Formula  Space group  Method  Remark  Bulk over shear modulus  Longitudinal sound speed [km/s]  Transverse sound speed [km/s]  Mean sound speed [km/s]  Debye temperature [K]  Minimum lattice thermal conductivity [W/(m K)]
ordered ZnGa0.5Al0.5  #12  r2SCAN  metallic, and in good metals electrons carry most of the heat  4.07  4.23  1.82  2.06  246  0.71
Pd6GeSb2  #189  r2SCAN  metallic, and in good metals electrons carry most of the heat  5.74  4.07  1.53  1.74  202  0.61
intermetallic Ba4Rh2CuZn  #187  r²SCAN+rVV10  -  4.04  2.37  1.02  1.15  105  0.23
YbCoC2  Amm2  r2SCAN  metallic, and in good metals electrons carry most of the heat  1.59  5.58  3.26  3.62  475  1.3
intermetallic MgHf2Al3  #194  r2SCAN  metallic, and in good metals electrons carry most of the heat  1.38  5.55  3.37  3.72  423  1.0
radium strontium fluoride RaSr3F8  #221  r2SCAN  -  2.21  4.64  2.47  2.75  316  0.79
Be3Mn4Ge3O12S  #218  r²SCAN+U  -  2.77  6.61  3.26  3.66  462  1.3
MgCo4(P2O7)4  P1  r²SCAN+U  -  1.68  5.71  3.29  3.65  472  1.3
MnCo6P4  P-6m2  r2SCAN  metallic, and in good metals electrons carry most of the heat  2.11  6.98  3.76  4.20  562  1.6
RhGaGe2  Cmcm  r2SCAN  metallic, and in good metals electrons carry most of the heat  2.19  4.95  2.64  2.95  345  0.88
LaP5 (lanthanum pentaphosphide)  #11  r2SCAN  -  1.79  4.81  2.72  3.03  321  0.72
LaGeBO5 (lanthanum borogermanate)  #144  r2SCAN  -  2.20  6.67  3.55  3.97  513  1.4
intermetallic Sr2Ca3Pt2  #12  r2SCAN  metallic, and in good metals electrons carry most of the heat  1.97  3.12  1.72  1.92  181  0.37
TlBS3  #14  r2SCAN  -  1.95  2.84  1.57  1.74  185  0.42
lanthanum yttrium sulfide La5YS6  #12  r2SCAN  metallic, and in good metals electrons carry most of the heat  2.04  5.11  2.78  3.10  317  0.70
intermetallic Y2In3  #43  r2SCAN  metallic, and in good metals electrons carry most of the heat  1.88  4.08  2.28  2.54  254  0.55